Simulation summary

Compound & Space group & Method & ΔEf [eV/atom] \\
\hline
TaTiW2 & Pm-3m & PET-OMat-S (machine-learned potential) & 0.0 \\
hexagonal Ti2AuC & No. 194 & PBEsol & -0.7 \\
orthorhombic La3IrSi2 & No. 62 & r2SCAN & -0.9 \\
orthorhombic Ba3Al2Sn2 & No. 71 & r2SCAN & -0.6 \\